DFT results

* Pt9In2Bi intermetallic (P4/mmm): r²SCAN elastic stiffness constant C11 271 GPa, elastic stiffness constant C12 176 GPa, elastic stiffness constant C13 175 GPa, elastic stiffness constant C33 267 GPa, elastic stiffness constant C44 68.3 GPa, elastic stiffness constant C66 70.3 GPa
* GeO4W (C2/c): r2SCAN+U elastic stiffness constant C46 -10.8 GPa